Simulation summary

ST12 elemental silicon / TPSS / median photon energy of the optical transitions 2.928 eV